Simulation summary

Task: estimate the r²SCAN+rVV10 result for Ti2AsSe2 [R-3m, No. 166].
Answer: absorptive part ε2 of the interband dielectric function averaged from 800 to 2500 nm 19

Task: estimate the r2SCAN result for La3RhSn3Ge2 [P-62m].
Answer: absorptive part ε2 of the interband dielectric function averaged from 800 to 2500 nm 34

Task: estimate the r2SCAN result for Cu4In [I4/m, No. 87].
Answer: absorptive part ε2 of the interband dielectric function averaged from 800 to 2500 nm 3.6

Task: estimate the r2SCAN result for LaYZn2In2 [P-3m1, No. 164].
Answer: absorptive part ε2 of the interband dielectric function averaged from 800 to 2500 nm 27